Calculated properties

Formula, Space group, Theory, Result
I4K2Se, "I4/mmm, #139", HSE06, volume of the conventional unit cell 628.3 Å³; number of formula units Z 2
trigonal dilithium hexafluorozirconate, -, vdW-DF3-opt2, volume of the unit cell 99.90 Å³; number of atoms in the cell 9